| formula | space group | case | theory | remark | result |
|---|---|---|---|---|---|
| VRbCsS<sub>3</sub> | C2/m | temperature: 300 K | r²SCAN+rVV10 | - | phononic part of the thermal conductivity for heat flow along the crystallographic a axis 0.76 W/mK; lattice thermal conductivity along the b axis 0.96 W/mK; LTC along the c-axis 0.72 W/mK |
| MnCaBaS<sub>3</sub> | Pnma | - | r²SCAN | - | m<sub>e</sub>* 0.71 m_e |
| MgY4In3 | - | (100) film, about 10 Å thick ({110} on the underlying cubic axes), with Hg for the outermost In | HSE06 | - | electron work function 3.58 eV |
| AlB2-type YbSi<sub>2</sub>(11-20)/cubic TaN(100) interface | - | - | r²SCAN+rVV10 | - | work of separation 1.76 J m-2; minimum interfacial distance 2.58 Å; work function of YbSi<sub>2</sub> minus that of TaN 1.02 eV |
| Ga<sub>2</sub>ZnBa | Cmcm | - | r²SCAN | - | enthalpy of formation -0.42 eV/atom |
| AgPS<sub>3</sub> | C2/m | - | r²SCAN with spin–orbit coupling | - | intrinsic Seebeck coefficient at 900 K -154 uV/K |
| lithium chromate(V) | Pc | - | r²SCAN+U shifted to the HSE06 gap | - | calculated optical absorption onset relative to E<sub>g</sub> 0.14 eV; direct absorption edge (α = 10 μm⁻¹) 2.64 eV; α<sub>dir</sub>(589 nm) 0.00 per μm; η<sub>max</sub> of an ideal 0.5 μm thick solar cell (direct transitions only) 5.8 % |
| AlNiGd<sub>3</sub>S<sub>7</sub> | P6<sub>3</sub> | temperature: 300 K | r²SCAN | - | intragrain lattice thermal conductivity along a for a grain size of 100 nm 1.0 W/mK; intragrain lattice thermal conductivity along b for a grain size of 100 nm 1.0 W/mK; intragranular κ<sub>lat</sub> along the c axis (grain size 100 nm) 1.7 W/mK |
| ε-zinc dihydroxide | - | - | r²SCAN | - | 11 component of the elastic stiffness tensor in Voigt notation 58.7 GPa; 12 component of the elastic stiffness tensor in Voigt notation 31.8 GPa; 13 component of the elastic stiffness tensor in Voigt notation 34.6 GPa; 22 component of the elastic stiffness tensor in Voigt notation 73.5 GPa; 23 component of the elastic stiffness tensor in Voigt notation 41.2 GPa; 33 component of the elastic stiffness tensor in Voigt notation 66.4 GPa |
| RhPO<sub>5</sub> | C2/c | - | HSE06 | - | largest atomic spin magnetic moment 0.801 μ_B |
| ordered Hf<sub>0.5</sub>Zr<sub>0.5</sub>O<sub>2</sub> | I4<sub>1</sub>md | Sc<sub>Hf</sub>, 1 out of 4 | HSE06 | doubtful: the cells may differ in a second way, such as a distortion that only some of them made, so their differences needn't come from the stated change | lattice constant c 10.41 Å; average distance from the impurity site to the 4 nearest atoms 2.065 Å; relative change in mean atomic volume 1.584 % |
| GaAs(001) contacted by Nb<sub>2</sub>AlC | - | - | r²SCAN with HSE06 band edges | this method failed its lab check | Schottky barrier Φ<sub>n</sub> 0.51 eV; Schottky barrier Φ<sub>p</sub> 0.71 eV |
| MoTaCN | Pmn2<sub>1</sub> | - | PBEsol | - | density of states N(E) averaged over approximately E<sub>F</sub> ± 0.2 eV 0.408 states/eV per atom; Voigt–Reuss–Hill shear modulus 196.0 GPa; polycrystalline Young's modulus (Hill) 497.6 GPa; polycrystalline Poisson's ratio ν (Hill average) 0.269; longitudinal wave velocity of the polycrystalline aggregate 7.116 km/s; polycrystalline transverse sound velocity 3.999 km/s |
| FeCaN<sub>3</sub> | Pmma | - | r²SCAN | - | mean Bader effective charge Q<sub>B</sub> of Ca 1.51 e; mean Bader effective charge Q<sub>B</sub> of Fe 0.91 e; mean Bader effective charge Q<sub>B</sub> of N -0.80 e |
| Zn<sub>2</sub>AgPdSc<sub>4</sub> | R-3m | - | r²SCAN | - | 11 component of the elastic stiffness tensor in Voigt notation 156 GPa; 12 component of the elastic stiffness tensor in Voigt notation 65.8 GPa; 13 component of the elastic stiffness tensor in Voigt notation 54.3 GPa; 33 component of the elastic stiffness tensor in Voigt notation 170 GPa; 44 component of the elastic stiffness tensor in Voigt notation 36.1 GPa; 14 component of the elastic stiffness tensor in Voigt notation -13.6 GPa |
| NpTlO<sub>3</sub> | P4/mbm | - | r²SCAN+U | - | energy above the ground-state hull 42 meV per atom; crystal density 9.94 g/cc |